Computed values

## SrGeS2 (Pmc21, No. 26), at 300 K
DFT (r2SCAN) results
frequency below which heat is carried (50%): 53 cm-1
frequency below which heat is carried (90%): 145 cm-1

## CaMg2N2 (P-3m1, No. 164)
r²SCAN+rVV10 results
largest acousto-optic figure of merit for longitudinal sound: 5.45 10⁻¹⁵ s³/kg
largest Brillouin figure n⁷p²/ρv: 54.0 10⁻⁹ m² s/kg
change of the mean refractive index with pressure: -4.27 10⁻³ per GPa
largest stress-optic coefficient: 8.40 per TPa

## Ca2Ru5Ga9 (I4/mmm, No. 139)
DFT (r2SCAN) results
mean Bader basin volume (Ca): 12.3 Å³
mean Bader basin volume (Ru): 18.8 Å³
mean Bader basin volume (Ga): 14.8 Å³

## PtAlSi (F-43m, No. 216)
hybrid DFT (HSE06) results
volume: 16.2 Å³ per atom

## Ca3Pd2P3 (Cmcm, No. 63)
DFT (r2SCAN) results
reflectance (450 nm): 36 %
reflectance (550 nm): 34 %
reflectance (633 nm): 34 %
reflectance (650 nm): 34 %

## B2 TiPt (Pm-3m)
hybrid DFT (HSE06) results
density of states within about 0.2 eV of the Fermi level: 0.884 states/eV per atom
mean Fermi velocity: 5.425 10⁵ m/s

## RbGaCr2O8(001) (C2/m, No. 12), outermost layer a half-occupied layer of Rb, subsurface O, from the bulk band edges
hybrid DFT (HSE06) results
surface ionization energy: 6.32 eV

## NdPtGa (Pnma, No. 62)
DFT (r2SCAN) results
width of hyperbolic range: 0.00 eV
mean interband ε2 from 800 to 2500 nm: 47

## Zr3NiO (Cmcm, No. 63), -1% biaxial strain in the (001) plane
DFT (PBEsol) results
lowest optical phonon at the zone centre (negative if imaginary): 89.80 cm⁻¹

## K6V3Cl14 (P3, No. 143)
r²SCAN+U+rVV10 results
other spins edge below the valence band top: 2.03 eV
other spins edge above the conduction band bottom: 0.90 eV

## CaZn2 (P63/mmc, No. 194)
DFT (r2SCAN) results
rms displacement along one axis at 0 K (Ca): 0.053 Å
rms displacement along one axis at 0 K (Zn): 0.050 Å

## NaYMgWO6 (P21)
DFT (r2SCAN) results
strongest Raman line: 864 cm-1
strongest Raman line percent of area: 36
strongest Raman line efficiency: 260 ×10⁻⁹ per cm per sr
total Raman efficiency: 710 ×10⁻⁹ per cm per sr
mean electronic permittivity: 3.94

## TiSn3Se8 (P2/m, No. 10), +3.6% uniaxial strain along [100], other dimensions held
HSEsol results
calculated band gap: 0.00 eV

## CuInNO (Pmc21)
DFT (r2SCAN) results
volume: 13.5 Å³ per atom

## TbFeO3 (Pnma, No. 62)
PBEsol+U results
highest polar longitudinal frequency: 618 cm-1

## K2TiF6 (P-3m1, No. 164)
DFT (r2SCAN) results
mean electron effective mass: 32.00 electron masses